Within r2SCAN+rVV10, rhombohedral In6WO12(0001) on orthorhombic KO(111) is found to have a work of separation per unit area of 0.48 J m-2, a shortest nearest-neighbour distance across the interface of 2.64 angstrom and a dipole potential step across the interface of 2.11 eV.

Within DFT (PBEsol), alpha-NbO2 (-0.5% biaxial strain parallel to (001)) is found to have a calculated VBM–CBM gap of 0.44 eV. Experimentally, unstrained NbO2 (I41/a) has a band gap of 0.88 eV.

Ca5As5P3 (Cm) was studied in rev-vdW-DF2 (remark: doubtful: it includes the strain energy of another functional's geometry), where its formation enthalpy equals -0.90 eV/atom.

Within r2SCAN meta-GGA, monoclinic Y6As2P3S (C2/m) is found to have a worst-axis resistivity scaling figure of merit ρ_0 × λ of 45.3 ×10⁻¹⁶ Ω m².

Dilute-limit Te incorporation in cubic ZrNiBi (F-43m) was studied in r2SCAN meta-GGA (remark: it replaces Bi), where its enthalpy of solution at saturation equals 0.67 eV and its ΔV equals 3.9 Å³ per solute atom.

Within r2SCAN+rVV10, rhombohedral KAg2InCl6 (R3) is found to have a zz component of the K electric-field-gradient tensor in its principal axis system of 0.67 ×10²¹ V/m², a η_Q(K) of 0.00, an absolute value of eQV_zz/h at the potassium nucleus of 0.982 MHz, a maximum potassium nuclear quadrupole resonance (NQR) frequency of 0.491 MHz, a zz component of the In electric-field-gradient tensor in its principal axis system of -0.40 ×10²¹ V/m² and a η_Q(In) of 0.00.

Within rMS-RPBEl, rhombohedral BaPd2Ge(11-20) surface (R-3m) (thickness t = 4.4 Å) is found to have an electronic DOS in a window of about ±0.2 eV centered on the Fermi energy of 0.323 states/eV per atom.

NaY2OsO6 (P21/c) was studied in r2SCAN meta-GGA, where its average QTAIM charge of Na equals 0.86 e, its average QTAIM charge of Y equals 2.25 e, its average QTAIM charge of Os equals 2.30 e and its average QTAIM charge of O equals -1.28 e.

triclinic SrAg2RuCl8 (P-1) was studied in r2SCAN+rVV10, where its shortest Ru–Cl bond length equals 2.30 angstrom, its shortest Ag–Cl bond length equals 2.55 angstrom and its shortest Sr–Cl bond length equals 2.87 angstrom.

weberite Ca2Sb2O7 was studied in r2SCAN meta-GGA, where its Ca a-axis RMS displacement at 298 K equals 0.078 angstrom, its rms displacement of Ca along the b axis at 298 K equals 0.102 angstrom, its root-mean-square displacement of calcium along the c axis at 298 K equals 0.108 angstrom, its Sb a-axis RMS displacement at 298 K equals 0.050 angstrom, its rms displacement of Sb along the b axis at 298 K equals 0.051 angstrom and its root-mean-square displacement of antimony along the c axis at 298 K equals 0.053 angstrom.

Within SOGGA, tetragonal CaPd2Ag4 (I4/mmm) is found to have a lowest zone-centre optic mode frequency (negative when imaginary) of 67.94 cm-1.

Within r2SCAN meta-GGA, rhombohedral Zr9Sn4N6 (R-3m) is found to have a bulk modulus of 160 GPa.